When Ac2TeSe in P4/mmm is calculated with r²SCAN+rVV10, the total spin moment is 1.34 μB per formula unit. When HfZr9In2 in P4/mmm is calculated with r²SCAN+rVV10, the magnetic moment is 0.00 μB per formula unit. When Ga12O17S in Cm is calculated with DFT-r2SCAN, the magnetic moment per formula unit is 0.00 μB. When ScCd2In3 in P-3m1 is calculated with DFT-r2SCAN, the magnetic moment is 0.00 μB per formula unit. We ran r²SCAN+D4 on SbO2H in P21 and found that its net magnetic moment is 0.00 μB per formula unit. We ran DFT-r2SCAN on FeCoAl in P-3m1 and found that its total magnetic moment per formula unit is 3.6 μB. When the Hf-Cr-Ir-Rh compound Hf4Cr2IrRh in P4/mmm is calculated with OFR2 (remark: another spin order may be lower), the total magnetization per formula unit is 1.82 Bohr magnetons. When FeO2H2 in Cc is calculated with r²SCAN+rVV10, the magnetic moment is 0.00 μB/formula unit. When V3OF5 in C2/m is calculated with r²SCAN+U, the net moment per formula unit is 0.00 μB. When ThAs in Fm-3m is calculated with DFT (LDA), the magnetic moment is 0.00 μB/formula unit. When BaLuMn4O7 in Cc is calculated with DFT-r2SCAN (remark: another spin order may be lower), the magnetic moment is 1.00 μB/formula unit. We ran DFT-r2SCAN on Tl2Cu2SnS4 (thallium copper tin sulfide) in Ibam and found that its magnetic moment is 0.00 μB per formula unit. When full-Heusler GaHfPd2 is calculated with r²SCAN+rVV10, the net moment per formula unit is 0.00 μB. We ran DFT-r2SCAN on VPb2Cl6 in C2/m (remark: another spin order may be lower) and found that its magnetic moment is 3.00 μB/formula unit. We ran DFT-r2SCAN on YSr2SbO6 in Fm-3m and found that its net moment is 0.00 μB/formula unit. We ran LAK on NiFe in Pm-3m and found that its net moment per formula unit is 3.85 μB. When Mn2NbB4 (manganese niobium boride) in Immm is calculated with rev-vdW-DF2, the total spin moment per formula unit is 3.74 μB. When the Pd-Ag compound PdAg3 in I4/mmm is calculated with DFT-r2SCAN, the net moment per formula unit is 0.00 μB. When thortveitite-type Ca2As2O7 in C2/m is calculated with DFT-HSE06, the total spin moment is 0.00 μB/formula unit. We ran DFT-r2SCAN on Sc2HfO5 (scandium hafnium oxide) in Cmcm and found that its total magnetic moment is 0.00 μB per formula unit. When Ir4Si3As in Pm is calculated with DFT-r2SCAN, the net magnetic moment is 0.00 μB per formula unit. We ran DFT-r2SCAN on NaSrMnO3 (sodium strontium manganese oxide) in Cmce (remark: another spin order may be lower) and found that its total magnetic moment is 4.00 μB per formula unit. When the Lu-Co-Al compound Lu2Co2Al in Immm is calculated with DFT-r2SCAN, the net magnetic moment is 0.00 μB/formula unit. We ran DFT-r2SCAN on MnLiIO6 in P312 and found that its total magnetic moment is 0.00 μB per formula unit. When the Sc-Zr-Mn compound ScZrMn17 in P1 is calculated with DFT-r2SCAN, the total magnetic moment per formula unit is 0.00 μB. We ran DFT-PBEsol on Na2LiAlH6 (sodium lithium aluminum hydride) in Fm-3m and found that its net magnetic moment is 0.00 μB per formula unit. We ran DFT-r2SCAN on BaSe3 (barium selenide) in P-421m and found that its magnetic moment per formula unit is 0.00 μB. When Mn(C4H4N2)2(SeCN)2 in C2/m is calculated with r²SCAN+rVV10, the magnetic moment is 0.00 μB per formula unit. We ran r²SCAN+rVV10 on CsBiO2 (cesium bismuth oxide) in C2/c and found that its net magnetic moment is 0.00 μB per formula unit. When MnTiO4 (manganese titanium oxide) in Cmmm is calculated with r²SCAN+U, the magnetic moment is 0.00 μB/formula unit. When Co2VSi (cobalt vanadium silicide) in P63/mmc is calculated with DFT-r2SCAN (remark: the magnetic order is undecided), the total spin moment per formula unit is 0.00 μB. We ran r²SCAN+rVV10 on ilmenite BiNaO3 and found that its magnetic moment is 0.00 μB per formula unit.